Simulation summary

When triclinic C6H8Al2O4 (space group P-1) (+1% [001] uniaxial strain) is calculated with rMS-RPBEl, the computed lowest direct bandgap is 3.672 eV.

We ran DFT-r2SCAN on MnCoNiTl (space group F-43m) (on the lattice of MnCoNiSn) (remark: without LO-TO splitting) and found that its ω_max(Γ) is 234 cm⁻¹.

When Sr2MgIn3 (space group Cm) is calculated with DFT-r2SCAN, the elastic modulus c11 is 72.8 GPa, the elastic modulus c12 is 18.6 GPa, the elastic modulus c13 is 17.4 GPa, the elastic modulus c22 is 76.1 GPa, the elastic modulus c23 is 26.6 GPa and the elastic modulus c33 is 58.1 GPa.

We ran DFT-HSE06 on tetragonal CaAgSi3 (space group I4mm) (remark: doubtful: it includes the strain energy of another functional's geometry) and found that its formation energy from the elements is -0.10 eV per atom.

We ran r2SCAN+rVV10 on monoclinic KUSe3S (space group P21/m) and found that its effective mass m_n* for electrons 10° away from [10−1] is 26 m_0, its electron effective mass m_e* along the b direction is 27 m_0 and its effective mass m_n* for electrons 21° away from [101] is 41 m_0.

We ran DFT-r2SCAN on Mg2Ir5B2P (space group P4/mbm) (remark: metallic, and in good metals electrons carry most of the heat) and found that its Pugh ratio (K/G) is 2.42, its v_l is 5.24 km s⁻¹, its transverse speed of sound is 2.71 km s⁻¹, its v_m is 3.03 km s⁻¹, its θ_D is 388 K and its κ_ph,min is 1.1 W/m-K.

When cubic Mg2PtZn (space group Fm-3m) is calculated with HSE12s, the computed E_g is 0.00 eV.

We ran DD-RSH-CAM on a N(O) center in monoclinic K3NaTh2O6 (space group C2/c) (8f site, fractional coordinates 0.15, 0.27, 0.65) and found that its (0/1+) thermodynamic transition level above the valence band edge is 2.70 eV, its (0/1+) thermodynamic transition level below the conduction band edge is 4.35 eV, its (1−/0) thermodynamic transition level above the valence band edge is 4.03 eV and its (1−/0) thermodynamic transition level below the conduction band edge is 3.02 eV.